Computed values

Calculations on V$_{2}$WC$_{2}$Si [P6$_{3}$/mmc] with PET-OMat-S (machine-learned potential) yield a lowest zone-center optical phonon frequency (negative if imaginary) of 59.19 1/cm.